Calculated properties

chalcopyrite magnesium silicon arsenide [I-42d, No. 122] by HSE06+D3 -> cell volume V (16 atoms) 359.0 Å³
BaSr [Pm-3m, No. 221] by SCAN -> conventional cell volume 119.8 Å³, number of formula units Z 1, volume per atom 59.92 Å³
CuSc₂Al₃O₈ [P1, No. 1] by MACE-MPA-0 (machine-learned potential) (remark: doubtful) -> unit cell volume 153.0 Å³, number of atoms in the cell 14
Tl2Li2SeTe [P4mm] by PBEsol -> unit cell volume (6 atoms) 150.9 Å³, volume per atom 25.14 Å³
ordered Cd₀.₅Zn₂.₅Ga₂ [R-3m, No. 166] by PBEsol -> conventional cell volume (hexagonal axes, 30 atoms) 488.3 Å³, volume per atom 16.28 Å³
ordered BaZr₀.₅Ti₀.₅O₃ [Amm2, No. 38] by rigid-ion Morse (force field) (remark: doubtful) -> unit cell volume (20 atoms) 277.0 Å³
NaNbO3 [R3c] by PBE -> volume of the unit cell (hexagonal axes, 30 atoms) 370.1 Å³, volume per atom 12.34 Å³
iridium disulphide [C2/m, No. 12] by r²SCAN -> unit-cell volume 450.7 Å³, number of formula units Z 8
IrCu [Fd-3m, No. 227] by r²SCAN -> unit cell volume (32 atoms) 419.2 Å³
GeSSe [P3m1, No. 156] by r2SCAN+D3(BJ) -> unit cell volume 191.6 Å³, number of formula units Z 3
CoSnAl₂ [Cmcm, No. 63] by MACE-MPA-0 (machine-learned potential) -> unit cell volume (16 atoms) 257.6 Å³, volume per atom 16.10 Å³
CsLuCdBr₆ [P312, No. 149] by PBEsol -> unit cell volume (Z = 1) 350.7 Å³